FeTeCl7 (P1, #1) / r²SCAN+U+rVV10 / elastic constant C11: 19.1 GPa / elastic constant C12: 8.5 GPa / elastic constant C13: 7.3 GPa / elastic constant C22: 19.6 GPa / elastic constant C23: 7.3 GPa / elastic constant C33: 20.4 GPa
CrFe3Ni12 (P4/mmm, #123) / DFT (r2SCAN) / mean atoms-in-molecules (AIM) basin volume for Cr: 9.8 Å³ / mean atoms-in-molecules (AIM) basin volume for Fe: 10.1 Å³ / mean atoms-in-molecules (AIM) basin volume for Ni: 11.2 Å³
K2ZrO3 (Pnma) / HSE06+D3 / total magnetic moment per atom: 0.00 Bohr magnetons per atom
hexagonal GaN(10-10) contacted by monoclinic Ni3Sn4(100) / r²SCAN+rVV10 with HSE06 band edges (remark: this method failed a lab check: a barrier's change between two metals on one substrate) / n-type barrier height: 1.46 eV / p-type barrier height: 1.73 eV
Cr2AlC (R-3m) / DFT (r2SCAN) / elastic constant C11: 279 GPa / elastic constant C12: 101 GPa / elastic constant C13: 61.5 GPa / elastic constant C33: 308 GPa / elastic constant C44: 96.4 GPa / elastic constant C14: 21.7 GPa
Ti2InGa (P4/mmm) / PET-OMat-S (machine-learned potential) / atomic volume: 17.5 Å^3/atom
Na3BN2 (P21/c, #14) / DFT (r2SCAN) / convex hull distance ΔE_hull: 0.0 meV atom⁻¹ / cohesive energy of the solid: 3.81 eV/atom / crystallographic density D_x: 2.19 g/cm3 [experiment: density 2.1 g/cm³ (monoclinic)]
Sc2BiSe (R-3m, #166) / DFT (r2SCAN) / crystallographic density D_x: 6.66 g/cm3 / formation energy ΔE_cp relative to the most competing phases: 53 meV atom⁻¹ / cohesive energy of the solid: 4.51 eV/atom / density of states at the Fermi energy: 0.52 per eV per atom